Calculations on rhombohedral CdIn4As4Se (R3m) with G0W0 from HSE06 with spin-orbit coupling yield an E_inv (G0W0, negative for inverted bands) of 0.38 eV.